When BaSr3Zn2 (C2/m) is calculated with r2SCAN meta-GGA, the cell volume V is 1023 Å³ and the number of formula units Z is 4.